First-principles data

crystal, space group, case, functional, work function [eV]
Hf4SnGe, P4/mcc, "(101) surface, 6.3 Å film", GGA-PBEsol, 3.65